Computed values

| Formula | Space group | Method | Lattice thermal conductivity in r2SCAN at 300 K in the best direction [W/(m K)] |
|---|---|---|---|
| rhombohedral Sc6MoO12 | R-3 | r2SCAN meta-GGA | 5.77 |